Q: What does r²SCAN give for Cu2Sr2I in P-6m2, #187?
A: The unit cell volume is 146.0 Å³ and the number of formula units Z is 1.

Task: estimate the GGA-PBEsol result for CoRu2Mo in P4/mmm, #123.
Answer: volume of the conventional unit cell 51.85 Å³ and number of atoms in the cell 4

Q: What does GGA-PBEsol give for TiZr3C4 in Pm-3m, #221?
A: The unit-cell volume is 96.94 Å³ and the number of formula units Z is 1.

Task: estimate the GGA-PBEsol result for Cd2Sn2SeS3 in I4/mmm.
Answer: volume of the unit cell 356.6 Å³ and number of formula units Z 2

Q: What does PBE+D3(BJ) give for Hf2SSeTe2 in Cm?
A: The unit-cell volume is 317.0 Å³ and the number of atoms in the cell is 12.

Task: estimate the GGA-PBEsol result for FeHg13 in C2/m.
Answer: unit cell volume 645.5 Å³, number of atoms in the cell 28 and volume per atom 23.05 Å³

Q: What does BEEF-vdW give for ZnHg2Cd2Se5 in R3m, #160?
A: The volume of the conventional unit cell (hexagonal axes) is 892.8 Å³, the number of formula units Z is 3 and the volume per atom is 29.76 Å³.

Task: estimate the GGA-PBEsol result for Li2RhAs in F-43m.
Answer: unit cell volume 204.2 Å³ and number of formula units Z 4

Q: What does r²SCAN give for NaBaCdGaS4 in I-4?
A: The conventional cell volume (Z = 2) is 394.9 Å³.

Task: estimate the r2SCAN+rVV10 result for PbSr4TeSe4 in I4/m, #87.
Answer: unit cell volume 628.1 Å³ and number of formula units Z 2

Q: What does r2SCAN+U give for FeSb2O6 in P-31m, #162?
A: The unit cell volume is 107.0 Å³ and the number of atoms in the cell is 9.

Task: estimate the r2SCAN+U result for alpha-PbO2-type MnF2.
Answer: conventional cell volume (Z = 4) 154.7 Å³

Task: estimate the r2SCAN+rVV10 result for NiTaB in Cmcm, #63.
Answer: unit cell volume 130.8 Å³, number of formula units Z 4 and volume per atom 10.90 Å³

Q: What does SevenNet-0+D3(BJ) (machine-learned potential) give for NbPb2ScO6 in Pmm2, #25?
A: The unit cell volume (10 atoms) is 140.5 Å³.

Q: What does MACE-MPA-0 (machine-learned potential) give for ZrHfN2 in P4/mmm, #123?
A: The volume of the unit cell is 47.76 Å³ and the number of atoms in the cell is 4.

Q: What does HSE give for Zn4CdMgSe6 in Cm, #8?
A: The unit-cell volume is 590.6 Å³ and the number of formula units Z is 2.